Calculated properties

Within DFT (r2SCAN), RhPd5 (space group No. 123) is found to have a bulk modulus B of 190 GPa.

SrZrPt2Ga2 (space group No. 164) was studied in DFT (r2SCAN), where its electron occupation of the 4p subshell per gallium atom equals 2.5 and its centre of gravity of the occupied Ga 4p states with respect to the Fermi energy equals -2.64 eV.

BaSn2 (space group No. 227) was studied in DFT (r2SCAN), where its mean Ba Bader volume equals 29.3 Å³ and its mean Sn Bader volume equals 33.4 Å³.

Within BEEF-vdW, cubic Cs2KMnF6 is found to have a formation enthalpy of -2.89 eV per atom.

TaV5Nb (space group No. 2) was studied in DFT-PBEsol, where its calculated VBM–CBM gap equals 0.00 eV.

Within DFT (r2SCAN), Ho5Pt4 (space group Pnma) is found to have a formation enthalpy of -1.30 eV per atom.

Within DFT (r2SCAN), RbCmP4O12 (space group No. 15) is found to have an electron occupation of the 4p subshell per rubidium atom of 6.0, a VBM-referenced center of mass of the occupied Rb 4p partial DOS of -8.80 eV, a Cm 6d electron count per atom (filled states) of 1.1, a centre of the filled Cm 6d band with respect to the valence band maximum of -4.18 eV, a Cm 5f electron count per atom (filled states) of 7.1 and a centre of the filled Cm 5f band with respect to the valence band maximum of -0.32 eV.

La3Cu3Sb4 (space group No. 220) (-0.75% isotropic strain within the (110) plane) was studied in DFT (r2SCAN), where its average volume per atom equals 23.9 Å3/atom.

Ca4Sc6O13 (space group No. 217) was studied in DFT-PBEsol (remark: doubtful), where its orientationally averaged effective hole mass (harmonic average) equals 6.037 m_e.

Within r²SCAN+rVV10, Bi2MgF12 (space group No. 2) is found to have a vibrational free energy at 50 K of 52 meV per atom, a vibrational free energy at 100 K of 49 meV per atom, a vibrational free energy at 200 K of 35 meV per atom, a vibrational free energy at 298 K of 13 meV per atom, a vibrational free energy at 600 K of -95 meV per atom and a vibrational free energy at 1000 K of -295 meV per atom.

Within DFT (r2SCAN), ZrZnGaAl (space group No. 47) is found to have a resistivity at 300 K with current parallel to a of 6.6 μΩ-cm, a 300 K resistivity in the b direction of 7.6 μΩ-cm and an electrical resistivity along the c axis at 300 K of 7.1 μΩ-cm.

RbLaAu2Br6 (space group No. 146) was studied in AM05 (remark: doubtful: it includes the strain energy of another functional's geometry), where its formation enthalpy equals -1.05 eV per atom.